DFT results

Compound  Space group  System  Method  Remark  Result  observed
La-Ir-Pt-Ga compound La<sub>2</sub>IrPt<sub>4</sub>Ga<sub>3</sub>  P-4m2  -  r2SCAN  -  free-carrier plasma frequency 3.30 eV; rms electron group velocity at E<sub>F</sub> 3.34 ×10⁵ m/s; ρ·λ 16.4 ×10⁻¹⁶ Ω m²; lowest free-carrier plasma energy 2.57 eV; largest principal plasma frequency 3.61 eV; ρλ product along the best axis 14.4 ×10⁻¹⁶ Ω m²  -
La<sub>2</sub>AsSe  I4<sub>1</sub>/amd  -  r2SCAN+rVV10  -  formation energy per atom -2.11 eV atom⁻¹  -
BaAg<sub>2</sub>GaS<sub>4</sub> (barium silver gallium sulfide)  I222  -  r2SCAN  -  volume-specific absorption cross-section σ<sub>abs</sub>/V of a small sphere in H₂O (400–700 nm) 4.5 μm²/μm³; volume-specific absorption cross-section σ<sub>abs</sub>/V of a small sphere in H₂O (700–1350 nm) 8.9 μm²/μm³  -
wurtz-kesterite CZSiS  -  -  PBEsol  -  calculated smallest valence-to-conduction band gap at the same k-point 1.685 eV  Cu2ZnSiS4 (wurtz-stannite, Pmn21): smallest direct gap = 3.39 eV (single crystal, E perpendicular to c, extrapolated to 0 K, piezoreflectance)
CaPd2Al3  P6/mmm  -  r2SCAN  -  C11 171 GPa; C12 63.5 GPa; C13 71.6 GPa; C33 205 GPa; C44 59.6 GPa  -
BeBr2  Ibam  holes  HSE06 + spin-orbit coupling  -  Seebeck coefficient at 600 K and a carrier concentration of 1e+18 cm⁻³ 778 μV K⁻¹; Seebeck coefficient at 600 K and a carrier concentration of 1e+19 cm⁻³ 580 μV K⁻¹; Seebeck coefficient at 600 K and a carrier concentration of 1e+20 cm⁻³ 383 μV K⁻¹; Seebeck coefficient at 600 K and a carrier concentration of 1e+21 cm⁻³ 195 μV K⁻¹  -
Ba<sub>4</sub>HfRu<sub>3</sub>O<sub>12</sub> (barium hafnium ruthenium oxide)  R-3m  (0001) surface, terminated by 3 O, with Ba and Ru beneath, from the bulk band edges  r2SCAN  -  VBM depth below vacuum 4.29 eV  -
MnNi5  Cmmm  (010) surface, 15.7 Å film  HSEsol  doubtful  E<sub>vac</sub> − E<sub>F</sub> 4.52 eV  -